We ran r²SCAN+DMFT at 600 K with a fixed double counting on Fe6CoSi (P4/mmm) and found that its magnetic ions' share of the states at the poorer edge of the gap by DMFT, taken as 0 if there is no gap or a wide band sets it is 0.00 % and its mean lasting moment of the Fe atoms by DMFT is 1.45 μB.
When Zr₂Co₁₇ (R3̄m) is calculated with PBEsol+DMFT at 600 K with a fixed double counting, the magnetic ions' share of the states at the poorer edge of the gap by DMFT, taken as 0 if there is no gap or a wide band sets it is 0.00 % and the mean lasting moment of the Co atoms by DMFT is 0.63 μB.
We ran PBEsol+DMFT at 600 K with a fixed double counting on Mn₂Ga₃ (I4/mmm) (double counting: fixed, bands: pbesol, kelvin: 600) and found that its magnetic ions' share of the states at the poorer edge of the gap by DMFT, taken as 0 if there is no gap or a wide band sets it is 0.00 % and its mean lasting moment of the Mn atoms by DMFT is 2.92 μB.
When Nb₂CoC₂ (I4/mmm) (double counting: fixed, bands: pbesol, kelvin: 600) is calculated with PBEsol+DMFT at 600 K with a fixed double counting, the magnetic ions' share of the states at the poorer edge of the gap by DMFT, taken as 0 if there is no gap or a wide band sets it is 0.00 %.
When Fe₃Al₃Ge₄ (Im3̄m) (double counting: fixed, bands: pbesol, kelvin: 600) is calculated with PBEsol+DMFT at 600 K with a fixed double counting, the magnetic ions' share of the states at the poorer edge of the gap by DMFT, taken as 0 if there is no gap or a wide band sets it is 0.00 %.
We ran PBEsol+DMFT at 600 K with a fixed double counting on LiCo₂Ni₈ (C2/m) and found that its magnetic ions' share of the states at the poorer edge of the gap by DMFT, taken as 0 if there is no gap or a wide band sets it is 0.00 % and its mean lasting moment of the Co atoms by DMFT is 1.12 μB.
We ran r²SCAN+DMFT at 600 K with a fixed double counting on D019 Fe₃Ge (P6₃/mmc) (double counting: fixed, kelvin: 600) and found that its magnetic ions' share of the states at the poorer edge of the gap by DMFT, taken as 0 if there is no gap or a wide band sets it is 0.00 %.
When NbC8 (P6/mmm) (double counting: fixed, bands: pbesol, kelvin: 600) is calculated with PBEsol+DMFT at 600 K with a fixed double counting, the magnetic ions' share of the states at the poorer edge of the gap by DMFT, taken as 0 if there is no gap or a wide band sets it is 0.00 %.
When MnV₁₁N₆H₂ (Pm) is calculated with r²SCAN+DMFT at 600 K, the magnetic ions' share of the states at the poorer edge of the gap by DMFT, taken as 0 if there is no gap or a wide band sets it is 0.00 %.
We ran r²SCAN+DMFT at 600 K with a fixed double counting on Heusler Ni₂VGa (double counting: fixed, bands: r2scan, kelvin: 600) and found that its magnetic ions' share of the states at the poorer edge of the gap by DMFT, taken as 0 if there is no gap or a wide band sets it is 0.00 %.
When RuIr₃O₈ (Immm) is calculated with PBEsol+DMFT at 600 K, the magnetic ions' share of the states at the poorer edge of the gap by DMFT, taken as 0 if there is no gap or a wide band sets it is 0.00 %.
We ran r²SCAN+DMFT at 600 K with a fixed double counting on Co₃Pt (Pm3̄m) (double counting: fixed, bands: r2scan, kelvin: 600) and found that its magnetic ions' share of the states at the poorer edge of the gap by DMFT, taken as 0 if there is no gap or a wide band sets it is 0.00 %.
We ran r²SCAN+DMFT at 600 K with a fixed double counting on FeNi₄GeTe₂ (R3m) (double counting: fixed, kelvin: 600) and found that its magnetic ions' share of the states at the poorer edge of the gap by DMFT, taken as 0 if there is no gap or a wide band sets it is 0.00 %.
When Ca₃MnN₃ (Cmcm) (double counting: following, bands: pbesol, kelvin: 600) is calculated with PBEsol+DMFT at 600 K, the magnetic ions' share of the states at the poorer edge of the gap by DMFT, taken as 0 if there is no gap or a wide band sets it is 42 %.
We ran r²SCAN+DMFT at 600 K on Ba₃MoTcO₇ (Cmcm) (double counting: following, bands: r2scan, kelvin: 600) and found that its magnetic ions' share of the states at the poorer edge of the gap by DMFT, taken as 0 if there is no gap or a wide band sets it is 0.00 %.
We ran PBEsol+DMFT at 600 K with a fixed double counting on BaRh₁₂B₆ (R3̄m) and found that its magnetic ions' share of the states at the poorer edge of the gap by DMFT, taken as 0 if there is no gap or a wide band sets it is 0.00 %.
We ran PBEsol+DMFT at 600 K on BaMnF4 (Cmc21) and found that its magnetic ions' share of the states at the poorer edge of the gap by DMFT, taken as 0 if there is no gap or a wide band sets it is 0.00 %.
We ran r²SCAN+DMFT at 600 K with a fixed double counting on VPdSb₂ (P3̄m1) (double counting: fixed, bands: r2scan, kelvin: 600) and found that its magnetic ions' share of the states at the poorer edge of the gap by DMFT, taken as 0 if there is no gap or a wide band sets it is 0.00 %.
We ran r²SCAN+DMFT at 600 K with a fixed double counting on Hf₁₂CrSn₅C₆ (P6̄2m) (double counting: fixed, bands: r2scan, kelvin: 600) and found that its magnetic ions' share of the states at the poorer edge of the gap by DMFT, taken as 0 if there is no gap or a wide band sets it is 0.00 %.
We ran r²SCAN+DMFT at 600 K with a fixed double counting on L10 FePd and found that its magnetic ions' share of the states at the poorer edge of the gap by DMFT, taken as 0 if there is no gap or a wide band sets it is 0.00 % and its mean lasting moment of the Fe atoms by DMFT is 2.71 μB.
We ran r²SCAN+DMFT at 600 K on NiNb2O6 (P42/mnm) and found that its magnetic ions' share of the states at the poorer edge of the gap by DMFT, taken as 0 if there is no gap or a wide band sets it is 1 %.
We ran PBEsol+DMFT at 600 K with a fixed double counting on CoPd₅Te₄ (I222) (double counting: fixed, bands: pbesol, kelvin: 600) and found that its magnetic ions' share of the states at the poorer edge of the gap by DMFT, taken as 0 if there is no gap or a wide band sets it is 0.00 %.
We ran r²SCAN+DMFT at 600 K on ZnFe₃N₄ (P4̄3m) (double counting: following, bands: r2scan, kelvin: 600) and found that its magnetic ions' share of the states at the poorer edge of the gap by DMFT, taken as 0 if there is no gap or a wide band sets it is 0.00 %.
When CoRu₃Ga₄ (P4/mmm) is calculated with PBEsol+DMFT at 600 K with a fixed double counting, the magnetic ions' share of the states at the poorer edge of the gap by DMFT, taken as 0 if there is no gap or a wide band sets it is 0.00 %.
We ran PBEsol+DMFT at 600 K with a fixed double counting on CoPdGe (P6̄2m) (double counting: fixed, bands: pbesol, kelvin: 600) and found that its magnetic ions' share of the states at the poorer edge of the gap by DMFT, taken as 0 if there is no gap or a wide band sets it is 0.00 %.
We ran r²SCAN+DMFT at 600 K with a fixed double counting on VRu3Ge2 (P4/nmm) (double counting: fixed, bands: r2scan, kelvin: 600) and found that its magnetic ions' share of the states at the poorer edge of the gap by DMFT, taken as 0 if there is no gap or a wide band sets it is 0.00 %.
When FeN (P42/mnm) (double counting: fixed, bands: pbesol, kelvin: 600) is calculated with PBEsol+DMFT at 600 K with a fixed double counting, the magnetic ions' share of the states at the poorer edge of the gap by DMFT, taken as 0 if there is no gap or a wide band sets it is 0.00 %.
We ran PBEsol+DMFT at 600 K with a fixed double counting on Ti₅Cr₂C₇ (P1̄) (double counting: fixed, bands: pbesol, kelvin: 600) and found that its magnetic ions' share of the states at the poorer edge of the gap by DMFT, taken as 0 if there is no gap or a wide band sets it is 0.00 %.
When Ti3AlC (Pm-3m) is calculated with r²SCAN+DMFT at 600 K with a fixed double counting, the magnetic ions' share of the states at the poorer edge of the gap by DMFT, taken as 0 if there is no gap or a wide band sets it is 0.00 %.
When YMgFeCoGe₂ (P4̄m2) (double counting: fixed, bands: r2scan, kelvin: 600) is calculated with r²SCAN+DMFT at 600 K with a fixed double counting, the magnetic ions' share of the states at the poorer edge of the gap by DMFT, taken as 0 if there is no gap or a wide band sets it is 0.00 %.
We ran PBEsol+DMFT at 600 K on RuTaO₄ (I4₁md) and found that its magnetic ions' share of the states at the poorer edge of the gap by DMFT, taken as 0 if there is no gap or a wide band sets it is 77 %.
We ran PBEsol+DMFT at 600 K with a fixed double counting on CrMn₃Al₂B₄ (Pmm2) (double counting: fixed, bands: pbesol, kelvin: 600) and found that its magnetic ions' share of the states at the poorer edge of the gap by DMFT, taken as 0 if there is no gap or a wide band sets it is 0.00 %.